Computed values

tetragonal HfSnO₄ (I4₁/amd, no. 141) | r²SCAN | theoretical density: 7.698 g/cm^3 | average nearest-neighbor distance: 1.961 Å | unit-cell edge length a: 6.759 Å | cell parameter along the c axis: 6.822 Å | average Sn-site bond length (4 nearest neighbors): 1.933 Å
Al₀.₇₅Ga₀.₂₅As₀.₂₅Sb₀.₇₅/GaSb interface, strained to GaSb (001) | HSE06 + spin-orbit coupling | conduction band lineup (GaSb measured from Al₀.₇₅Ga₀.₂₅As₀.₂₅Sb₀.₇₅): -0.319 eV | valence band lineup (Al₀.₇₅Ga₀.₂₅As₀.₂₅Sb₀.₇₅ measured from GaSb): -0.405 eV | calculated energy gap of Al₀.₇₅Ga₀.₂₅As₀.₂₅Sb₀.₇₅: 1.31 eV | calculated energy gap of GaSb: 0.589 eV
cubic La₂AgZn (Fm3̄m, no. 225) | r²SCAN (remark: metallic, and in good metals electrons carry most of the heat) | K/G: 2.87 | speed of longitudinal sound waves: 3.33 km/s | speed of sound (transverse waves): 1.63 km/s | mean sound velocity vm: 1.83 km/s | Debye temp.: 181 K | lower limit of lattice thermal conductivity: 0.40 W m-1 K-1
orthorhombic K₂AuSb (Cmcm, no. 63), (310) surface plane, terminated by half a layer of K, with Sb, half a layer of K and 2 Au beneath, from the bulk band edges | HSE06 | VBM depth below vacuum: 2.39 eV
Ti3NbMn4 (Pmmm), +2.25% shear strain between [010] and [100] | v2-sregTM | electronic density of states near the Fermi level (within about 0.2 eV): 0.991 states/eV per atom
trigonal Yb₃Rh₂H₁₂ (P3̄m1, no. 164) | HSE06 | calculated bandgap energy: 1.29 eV
orthorhombic VIr₄Be₃ (Pmmn, no. 59) | r²SCAN | formation enthalpy: -0.64 eV/atom
tetragonal Cd₁₆PbGe₁₅As₃₂ (P4̄, no. 81) | HSEsol | formation enthalpy: -0.12 eV/atom
GeH on SiH | r2SCAN+rVV10 with HSE06 band edges | conduction band lineup (GeH measured from SiH): -0.510 eV
cubic Mn₃Al₂Si₃O₁₂ (Ia3̄d, no. 230) | r2SCAN+U | average spin moment per Mn atom including induced moments: 5 Bohr magnetons
monoclinic Sr₂Sb₂O₂Te₃ (C2/m, no. 12) | r2SCAN+rVV10 | volume per atom: 26.9 A^3/atom
tetragonal BeCdSi₂P₄ (I4̄, no. 82), Al-for-Si substitution (AlSi), Wyckoff position 2b at (0, 0, 0.5) | r2SCAN with HSE06 band edges | N_unpaired (q = 0): 1 | N_unpaired (q = -1): 0.00
tetragonal LaRuAl₄Si₂ (P4/mmm, no. 123) | r²SCAN | unsigned quadrupole coupling constant (QCC) of Ru: 17.2 MHz | Ru NQR frequency ν_NQR (highest line): 5.16 MHz | EFG Vzz (Al): 2.84 ×10²¹ V/m² | EFG asymmetry parameter η at the Al site: 0.89 | unsigned quadrupole coupling constant (QCC) of Al: 10.1 MHz | Al NQR frequency ν_NQR (highest line): 2.71 MHz
hexagonal LaPt₄Zn (P6̄m2, no. 187) | r²SCAN | volume per atom: 18.5 A^3/atom
monoclinic Na₃Ca₂NbSe₆ (C2/m, no. 12) | r2SCAN+rVV10 | ⟨V_Bader⟩(Na): 9.5 Å^3 | ⟨V_Bader⟩(Ca): 13.4 Å^3 | ⟨V_Bader⟩(Nb): 13.5 Å^3 | ⟨V_Bader⟩(Se): 36.9 Å^3
rhombohedral NiPd₆Cu₇ (R3̄, no. 148), double counting: fixed, bands: r2scan, kelvin: 600 | r2SCAN+DMFT at 600 K with a fixed double counting | magnetic-ion share of the DMFT DOS at the gap edge where that share is smaller (0 if gapless or if a wide band sets the gap): 0.00 %
amorphous O₀.₆₆₆₇Hf₀.₁₆₆₇Si₀.₁₆₆₇, W-for-Hf substitution (WHf), site-averaged | HSE06 (remark: this method missed its lab check; a learned potential made the glass; often inside a band) | vertical (Franck–Condon) 0 → -1 transition level above the VBM: 5.98 eV | vertical transition level (0 → -1), depth below the conduction band minimum: -0.04 eV
KFe2Sb2 (Cmmm) | r²SCAN | volume per atom: 26.0 A^3/atom
triclinic K₂CaTiSe₄ (P1̄, no. 2), P1̄ atomic arrangement | r²SCAN (remark: doubtful) | electron band mass: 3.44 m₀
tetragonal Na₅Nd₄Si₄O₁₆F (I4̄, no. 82), Mg-for-Nd substitution (MgNd) | r2SCAN with HSE06 band edges (remark: further charges may be stable; 4f levels left out) | ε(-1/0) − Ev: 1.91 eV | Ec − ε(-1/0): 4.41 eV
monoclinic In₈PAs₆Sb (Cm, no. 8), neutral vacancy on the As sublattice (VAs) (site 4 of 6), pure-element reservoirs, 32-atom supercell | MS0 (remark: doubtful: it includes the strain energy of another functional's geometry) | defect formation enthalpy ΔHf: 2.28 eV
tetragonal MgZn₄Al₂ (I4/mmm, no. 139) | r²SCAN | optical reflectivity R at 450 nm: 84 % | optical reflectivity R at 550 nm: 84 % | optical reflectivity R at 633 nm: 83 % | optical reflectivity R at 650 nm: 82 %
trigonal CsK₂Yb(PO₄)₂ (P3̄m1, no. 164) | r²SCAN | Δa/a (%) per 1% ΔV/V: 0.13 | percentage lattice strain Δc/c at 1% volume dilatation: 0.74
orthorhombic Sc₅Ge₂Bi₂ (Cmce, no. 64) | r²SCAN | shear modulus μ: 44.2 GPa | Young's modulus (Y): 110 GPa | negative ratio of transverse to axial strain: 0.25 | theoretical density: 6.38 g/cm^3 | bulk modulus: 72.4 GPa | universal anisotropy factor AU: 0.26
monoclinic ZrNbNiSi₂ (C2/m, no. 12), (100) surface plane, 8.7 Å thick layer | HSE06 (remark: doubtful: it includes the strain energy of another functional's geometry) | specific surface energy: 2.74 J/m2
ScPtGa (P-62m) | PBEsol | formation enthalpy: -1.09 eV/atom
Y2AsO (R-3m) | r²SCAN | K0: 106 GPa
tetragonal Ag₂CuVTe₄ (P4̄2m, no. 111), (111) surface plane, V-terminated, with Te beneath and, on the other side, Ag₂Cu-terminated, with 3 Te beneath | r2SCAN+rVV10 | average surface energy: 0.56 J/m2 | average isotropic surface stress (positive = tensile): 0.2 N/m
P₂₄Ta₁₅Ti₄₆Zr₁₅ glass | r²SCAN (remark: a learned potential made the glass) | mass per unit volume: 6.88 g/cm^3
film of orthorhombic SrSn (010) on hexagonal Be (0001) | r2SCAN+rVV10 | work per unit area to separate the interface into two free surfaces: 1.34 J/m2 | d_min (film–substrate): 2.91 Å | work function of SrSn minus that of Be: -3.33 eV
LaThH4 (I41/amd) | r2SCAN, harmonic | r2SCAN-calculated lowest optical vibrational frequency at Γ (minus sign for imaginary modes): 97 cm-1 | highest Γ-point phonon frequency without LO-TO splitting (r2SCAN): 1153 cm-1 | softest cell-doubling zone-boundary phonon in r2SCAN (imaginary frequencies given as negative): 60 cm-1 | r2SCAN imaginary soft-mode frequency (most negative value, 0 if none): 0 cm-1 | maximum phonon frequency (r2SCAN): 1153 cm-1 | phonon DOS centroid (r2SCAN): 662 cm-1
rhombohedral La₂Ir (R3̄m, no. 166) | revTPSS | calculated bandgap energy: 0.00 eV